[self-consistent phonons (a learned potential corrected by r2SCAN+U, on DFT's structure as the potential relaxed it when warm)] Bi1 Fe1 O4 (I4_1md, #109): phonon entropy at room temperature by SCPH using a machine-learned potential corrected to r2SCAN+U = 120.6 J/(mol K), vibrational free energy F_vib at room temperature from SCPH with an r2SCAN+U-corrected potential = 34.8 meV/atom, volume per atom at room temperature from SCPH with an r2SCAN+U-corrected potential = 12.25 Å³/atom, anharmonicity metric σ calculated by SCPH at room temperature with a potential corrected against r2SCAN+U = 0.23